First-principles data

Formula, Symmetry, Case, Method, Remark, Result
Ba(NH3)(BH4)2, Pnma, -, r2SCAN, -, "hole effective mass along a 5.8 m0; m_h* along b 7.0 m0; c-axis hole mass m_h,c 13 m0"
Sr2Ca(BO3)2, C2/m, -, r2SCAN, -, high-frequency dielectric constant ε_∞ 3.04; ionic dielectric constant 8.47; refractive index 1.74; double refraction 0.083; below-bandgap Fresnel reflectance 0.073; electronic polarizability 13.3 Å³ per formula unit
IBrCl2, P-1, -, LDA, -, lowest optical-branch frequency at the BZ center (negative for an imaginary mode) 41.30 cm^-1
amorphous Si0.82B0.18OxNy (N/(N+O) = 0.82), -, -, r2SCAN+rVV10, a learned potential made the glass, isochoric specific heat capacity from harmonic phonons at 500 K 0.994 J g⁻¹ K⁻¹; isochoric specific heat capacity from harmonic phonons at 600 K 1.07 J g⁻¹ K⁻¹
SnGe2As3, C2/m, -, r2SCAN+rVV10, -, per-axis rms displacement of Sn atoms from equilibrium at 298 K 0.111 Å; per-axis rms displacement of Ge atoms from equilibrium at 298 K 0.113 Å; per-axis rms displacement of As atoms from equilibrium at 298 K 0.115 Å
Rb3NaCu2Cl8, C2/m, -, HSE06, -, max. abs. magnetic moment per Cu atom (within atomic spheres) 0.69 Bohr magnetons
Y2NiGe3, Fddd, -, r2SCAN, -, formation energy -0.82 eV/atom
Rb4K2Be2O5, C2/m, -, r2SCAN, -, theoretical electronic band gap 2.75 eV
rock-salt CaO, Fm-3m, interstitial N, "r2SCAN, against HSE06's band edges", -, "E_C − E_D 3.18 eV; acceptor transition level relative to the valence band maximum 2.70 eV; trap depth of the deepest defect level, relative to the nearest band edge 2.62 eV"
Sr4ZnGa2, I4/mmm, -, r2SCAN, -, V_zz at the Sr nucleus 5.05 ×10²¹ V/m²; quadrupole asymmetry parameter for strontium 0.34; absolute value of the nuclear quadrupole coupling constant of strontium 37.2 MHz; highest-frequency Sr NQR line 6.14 MHz; V_zz at the Zn nucleus -2.28 ×10²¹ V/m²; quadrupole asymmetry parameter for zinc 0.00
K3Ba2PuO6, C2/m, -, r2SCAN+U, -, average net Bader charge per K atom 0.82 e; average net Bader charge per Ba atom 1.51 e; average net Bader charge per Pu atom 2.52 e; average net Bader charge per O atom -1.33 e
Nb2W3Cr4, P-3m1, -, HSE12s, doubtful, electronic DOS in a window of about ±0.2 eV centered on the Fermi energy 0.251 states/eV per atom